DFT results

At the DFT-r2SCAN level, WTiSi (Pnma) shows a unit cell volume of 181.9 Å³ and a number of formula units Z of 4.
At the DFT-r2SCAN level, IrCr (P4/mmm) shows a cell volume V of 25.78 Å³ and a number of atoms in the cell of 2.
According to DFT-HSE06, Ca2BiO2(AsO4) (Cmc21) has a volume of the conventional unit cell (40 atoms) of 596.0 Å³.
According to r²SCAN+rVV10, SnFBr (C2/m) has a cell volume (12 atoms) of 277.0 Å³.
According to optB88-vdW, B2 InPd has a unit cell volume (Z = 1) of 36.04 Å³.
According to rVV10, AsP (R-3m) has a unit cell volume (hexagonal axes, Z = 6) of 256.7 Å³.
At the r²SCAN+D3(BJ) level, In2Se2S (Cm) shows a cell volume V (Z = 4) of 522.9 Å³.
According to r²SCAN+rVV10, LaKSiS4 (P21) has a cell volume of 355.7 Å³ and a number of atoms in the cell of 14.
According to PBEsol+D3(BJ), BiCaBaSbO6 (R3) has a cell volume (hexagonal axes, Z = 3) of 435.9 Å³ and a volume per atom of 14.53 Å³.
According to r²SCAN+rVV10, BeScB (P63/mmc) has a cell volume V (6 atoms) of 69.42 Å³ and a volume per atom of 11.57 Å³.
According to r²SCAN+rVV10, Cd4ZnSe5 (R3m) has a unit cell volume (hexagonal axes) of 816.0 Å³, a number of atoms in the cell of 30 and a volume per atom of 27.20 Å³.
According to DFT-r2SCAN, Ir2Ni5Fe5 (C2/m) has a conventional cell volume (Z = 2) of 286.3 Å³.
At the optB88-vdW level, WReSe4 (Cm) shows a unit-cell volume of 256.8 Å³ and a number of atoms in the cell of 12.
According to DFT-PBEsol, Sn4Si3 (R3m) has a unit cell volume (hexagonal axes, Z = 6) of 1174 Å³.
At the DFT-r2SCAN level, CaFeNb2N4 (Cmcm) shows a cell volume V (Z = 4) of 361.6 Å³.
At the DFT-r2SCAN level, Hf5Te (C2/m) shows a cell volume (12 atoms) of 265.9 Å³.
According to PBEsol+U, PtLiCsF6 (P312) has a volume of the unit cell (Z = 1) of 159.2 Å³ and a volume per atom of 17.69 Å³.
According to MS-PBEl, B2 AlNi (Pm-3m) has a conventional cell volume (2 atoms) of 23.67 Å³.
According to DFT-r2SCAN, ScCu3 (I4/mmm) has a unit cell volume of 111.0 Å³ and a number of formula units Z of 2.
At the DFT (LDA) level, NaCl-type LiH shows a volume of the unit cell (8 atoms) of 59.79 Å³.
According to DFT-r2SCAN, Ti3Nb2C4 (C2/m) has a cell volume V (Z = 2) of 209.7 Å³.
According to DFT-r2SCAN, PtNiSi2 (Pmn21) has a cell volume V of 108.7 Å³, a number of formula units Z of 2 and a volume per atom of 13.59 Å³.
According to BLYP, α-Ti3SiC2 has a conventional cell volume of 150.4 Å³, a number of atoms in the cell of 12 and a volume per atom of 12.53 Å³.
At the r²SCAN+U+rVV10 level, CrCaTlCl6 (P-31c) shows a unit cell volume (Z = 2) of 512.1 Å³ and a volume per atom of 28.45 Å³.